First-principles data

With DFT (PBEsol), we obtain for orthorhombic Al3Ag3Ti2 (No. 47) a cell volume (8 atoms) of 128.2 Å³ and a volume per atom of 16.03 Å³.